Calculated properties

When ilmenite nickel titanate [No. 148] is calculated with LDA, the unit-cell edge length a is 4.947 Å and the length of lattice vector c is 13.335 Å. Experimentally, it has a = 5.031, c = 13.788 Å (ilmenite, 298 K).
We ran r²SCAN on Cu substituting for Co in W2IrCo [P4/mmm] (1 in 8) and found that its unit-cell edge length a is 3.806 Å, its length of lattice vector c is 3.861 Å, its mean dopant-site bond length (CN = 12) is 2.724 Å and its change in average atomic volume is 0.323 %.
We ran r²SCAN on Lu-site Ti in Lu1 O2 [No. 12] (1/8 substitution) and found that its unit-cell edge length a is 6.666 Å, its b-axis lattice constant is 3.563 Å, its length of lattice vector c is 6.002 Å, its mean dopant-site bond length (CN = 7) is 2.069 Å and its change in average atomic volume is -2.696 %.
When Ge11 Si3 Sn2 [No. 6] is calculated with r²SCAN, the unit-cell edge length a is 7.043 Å, the b-axis lattice constant is 4.060 Å and the length of lattice vector c is 13.47 Å.